r2SCAN+rVV10 gives rhombohedral Ac1 Cs1 I6 Tl2 in R3, no. 146 a ⟨q_Bader⟩(Cs) of 0.84 e, a ⟨q_Bader⟩(Tl) of 0.60 e, a ⟨q_Bader⟩(Ac) of 2.05 e and a ⟨q_Bader⟩(I) of -0.68 e.

r2SCAN+rVV10 predicts that monoclinic In1 Sb2 Se1 in Cm, no. 8 has a ⟨q_Bader⟩(In) of 0.71 e, a ⟨q_Bader⟩(Sb) of 0.05 e and a ⟨q_Bader⟩(Se) of -0.81 e.

r2SCAN+rVV10 predicts that monoclinic Cl4 Cu1 K1 Pb1 in P21/m, no. 11 has a ⟨q_Bader⟩(K) of 0.87 e, a ⟨q_Bader⟩(Pb) of 1.31 e, a ⟨q_Bader⟩(Cu) of 0.61 e and a ⟨q_Bader⟩(Cl) of -0.70 e.

r2SCAN+rVV10 gives monoclinic F5 Nb1 in C2/m, no. 12 a ⟨q_Bader⟩(Nb) of 3.15 e and a ⟨q_Bader⟩(F) of -0.63 e.

DFT-r2SCAN predicts that trigonal Co3 Ge1 Mn2 in P-3m1, no. 164 has a ⟨q_Bader⟩(Mn) of 0.54 e, a ⟨q_Bader⟩(Co) of -0.34 e and a ⟨q_Bader⟩(Ge) of -0.07 e.

r2SCAN+rVV10 predicts that rhombohedral Hg2 S1 Te1 in R3m, no. 160 has a ⟨q_Bader⟩(Hg) of 0.37 e, a ⟨q_Bader⟩(Te) of -0.16 e and a ⟨q_Bader⟩(S) of -0.59 e.

DFT-r2SCAN predicts that tetragonal Ni4 P4 V5 in I4/m, no. 87 has a ⟨q_Bader⟩(V) of 1.03 e, a ⟨q_Bader⟩(Ni) of -0.10 e and a ⟨q_Bader⟩(P) of -1.19 e.

r2SCAN+rVV10 gives Rb2CdNp3S8 in Cm a ⟨q_Bader⟩(Rb) of 0.85 e, a ⟨q_Bader⟩(Cd) of 1.00 e, a ⟨q_Bader⟩(Np) of 2.05 e and a ⟨q_Bader⟩(S) of -1.11 e.